DFT results

* LuB3O6 (C2): DFT (PBE) (remark: doubtful) b 6.045 Å, lattice parameter c 6.760 Å, average distance from the Lu site to its 6 nearest neighbors 2.263 Å